Computed values

Q: What does DFT-r2SCAN give for C2 Zr3 (P4/mbm)?
A: The unit cell volume (10 atoms) is 136.3 Å³.